We ran DFT (r2SCAN) on Cu5S2Cl3 (space group #8) and found that its width of the transparency window above the lowest plasmon is 0.24 eV, its spectral width of the hyperbolic region is 0.20 eV, its chroma √(a*² + b*²) is 5, its L* value is 31, its a* value is 5 and its colour coordinate b* is 2.